HfTiSi (P4/nmm, #129)
functional: PBEsol
volume: 16.7 Å³/atom